Calculated properties

* rutile titanium dioxide: DFT-PBE cell volume V (6 atoms) 64.08 Å³, volume per atom 10.68 Å³
* Rb2KTlBr6 [P21/c]: r²SCAN+rVV10 cell volume V (Z = 2) 719.2 Å³, volume per atom 35.96 Å³
* RhGe3P3 [Cm]: DFT-r2SCAN cell volume V (14 atoms) 250.6 Å³
* Os3Si [Fm-3m]: PET-OMat-S (machine-learned potential) cell volume V 227.2 Å³, number of formula units Z 4, volume per atom 14.20 Å³
* K5Sr2P3 [I4/mmm]: DFT-PBE cell volume V 687.8 Å³, number of atoms in the cell 20
* Ba10P5ClBr4 [R-3m]: DFT-PBEsol cell volume V (hexagonal axes) 2139 Å³, number of formula units Z 3, volume per atom 35.65 Å³
* BeZn2 [I4/mcm]: DFT-r2SCAN cell volume V 149.4 Å³, number of formula units Z 4
* Ca3Sc4O9 [R-3]: r²SCAN+rVV10 cell volume V (hexagonal axes) 617.9 Å³, number of atoms in the cell 48
* WMoN [Imma]: HSEsol cell volume V (Z = 4) 141.0 Å³
* ZnGa2Se2Te2 [P1]: DFT (LDA) cell volume V 181.9 Å³, number of atoms in the cell 7
* Y7B [R-3m]: DFT-r2SCAN cell volume V (hexagonal axes) 739.7 Å³, number of formula units Z 3, volume per atom 30.82 Å³
* Ca4Ga7AlO16 [Pm]: DFT-r2SCAN cell volume V 313.0 Å³, number of formula units Z 1
* LuAlF6 [Fm-3m]: PBE0 cell volume V (32 atoms) 490.2 Å³
* Mg2MnF6 [P-31m]: r²SCAN+U cell volume V (9 atoms) 103.4 Å³, volume per atom 11.49 Å³
* 1T-hafnium ditelluride [P-3m1]: SCAN+rVV10 cell volume V 91.66 Å³, number of atoms in the cell 3
* MgIn2SnTe4 [I-42m]: r²SCAN+rVV10 cell volume V 510.7 Å³, number of formula units Z 2, volume per atom 31.92 Å³
* Lu4Os7Ge6 [Im-3m]: DFT-r2SCAN cell volume V 562.0 Å³, number of atoms in the cell 34
* Pb2Si6CGe7 [P3m1]: MACE-MPA-0 (machine-learned potential) cell volume V (16 atoms) 360.0 Å³
* Sr2MoWO8 [I-4m2]: DFT-HSE06 cell volume V 408.5 Å³, number of atoms in the cell 24
* TaZrC2 [Pmmn]: MACE-MPA-0 (machine-learned potential) cell volume V (8 atoms) 96.30 Å³
* Sr10Cu5W4MoO30 [I4/m]: DFT-r2SCAN cell volume V 1240 Å³, number of atoms in the cell 100, volume per atom 12.40 Å³
* ThAl2C2 [P-3m1]: vdW-DF-cx cell volume V 67.85 Å³, number of formula units Z 1
* BaAg2SnSe4 [I-42m]: DFT-HSE06 cell volume V (Z = 2) 456.8 Å³, volume per atom 28.55 Å³
* beryllium [P4_2/mnm]: PET-OMAD-S (machine-learned potential) cell volume V 31.78 Å³, number of atoms in the cell 4
* NaCaNbBiO6 [F-43m]: MACE-MPA-0 (machine-learned potential) cell volume V (Z = 4) 595.2 Å³
* Hf3Ni4Bi2Sb2 [I-42m]: DFT-r2SCAN cell volume V (Z = 2) 449.0 Å³
* BaHgZn2 [R3m]: DFT-r2SCAN (remark: doubtful) cell volume V (hexagonal axes, 12 atoms) 318.8 Å³
* Ni5Sn [C2/m]: DFT-r2SCAN cell volume V (12 atoms) 142.8 Å³, volume per atom 11.90 Å³
* Pd6Cu2AgZn3 [P-1]: DFT-r2SCAN cell volume V (Z = 1) 171.0 Å³
* ZrVMo [Imma]: DFT-r2SCAN cell volume V 208.4 Å³, number of formula units Z 4
* NaAg2GeSi [I4mm]: PET-OMat-S (machine-learned potential) cell volume V (Z = 2) 204.5 Å³, volume per atom 20.45 Å³
* BeGaAlSe4 [I-4]: DFT-PBEsol cell volume V (14 atoms) 307.4 Å³